Computed values

Within the study of adsorption in HSE06+D4 (starting from r2SCAN's structures), an orthorhombic Ti₄AlN₂(130) slab (space group Cmcm, No. 63) is found to have an energy change on hydrogen adsorption using the HSE06 hybrid functional with Grimme's D4 dispersion of -1.30 eV, a ΔE_ads(OH) at the HSE06-D4 level of -2.11 eV and a hydrogen adsorption energy minus OH adsorption energy from HSE06 with the D4 dispersion correction of 0.81 eV.